DFT results

r2SCAN meta-GGA predicts that hexagonal AgIn<sub>2</sub>La<sub>6</sub> (No. 189) has a total magnetic moment per atom of 0.09 Bohr magnetons per atom.